DFT results

crystal, symmetry, functional, lowest optical phonon at the zone centre (negative if imaginary) [cm⁻¹]
KC2N5H4O6, "P1, #1", rVV10, 53.46
CrNiP, P-62m, DFT-r2SCAN, 163.7